DFT results

Compound  Symmetry  Functional  Remark  Result
BaY2WTe6  P21/m, monoclinic  r2SCAN+rVV10  -  cell volume V (Z = 2) 654.0 Å³
SrAlGaGe2  I-4m2  PET-MAD-S 1.6 (machine-learned potential)  doubtful: it relaxed to a cell whose proportions differ from the given one's by over 8%  cell volume V 222.8 Å³; number of atoms in the cell 10
Sr4PbS5  I4/mmm, tetragonal  DFT-r2SCAN  -  cell volume V 548.2 Å³; number of formula units Z 2
wurtzite InP  P63mc, hexagonal  PET-OMAD-S (machine-learned potential)  -  cell volume V 101.7 Å³; number of formula units Z 2
KRuWO6  F-43m, cubic  DFT-r2SCAN  -  cell volume V (Z = 4) 450.4 Å³
MgNi2Te3  P6322, hexagonal  DFT-PBEsol  -  cell volume V (Z = 2) 241.7 Å³; volume per atom 20.14 Å³
fluorite CaF2  -  MS2  -  cell volume V 162.6 Å³; number of atoms in the cell 12
RbMgAs  P-6m2, hexagonal  DFT-r2SCAN  -  cell volume V 96.69 Å³; number of atoms in the cell 3
Ba2TiSnO6  Pmm2  DFT-PBEsol  -  cell volume V 134.4 Å³; number of formula units Z 1
Cr2GaC  P63/mmc  DFT-r2SCAN  -  cell volume V (8 atoms) 94.88 Å³
Hf2PdSb3  P-4m2  DFT-PBEsol  -  cell volume V (Z = 1) 129.0 Å³
CeNi3B2  P6/mmm, hexagonal  DFT-r2SCAN  -  cell volume V 68.16 Å³; number of formula units Z 1
Zn4SSeTe2  P-42m, tetragonal  PET-OMat-S (machine-learned potential)  -  cell volume V (8 atoms) 204.8 Å³
KWSe2  P-1  DFT-r2SCAN  -  cell volume V (Z = 4) 358.1 Å³
AgCo2AlTe4  I-42m, tetragonal  DFT-HSE06  not the ground state; doubtful: it relaxed to a cell whose proportions differ from the given one's by over 8%  cell volume V (16 atoms) 417.9 Å³
MgO  F-43m  PET-MAD-S 1.6 (machine-learned potential)  -  cell volume V 95.23 Å³; number of atoms in the cell 8